Within r2SCAN+rVV10, BaAuSbSe₃ [#11] is found to have an EFG Vzz (Ba) of 4.26 ×10²¹ V/m², a Ba-site field-gradient asymmetry parameter of 0.85, a Ba NQCC (absolute value) of 24.3 MHz, a highest zero-field quadrupole resonance frequency of the Ba nuclei of 13.5 MHz, an EFG Vzz (Sb) of -6.30 ×10²¹ V/m² and a Sb-site field-gradient asymmetry parameter of 0.29.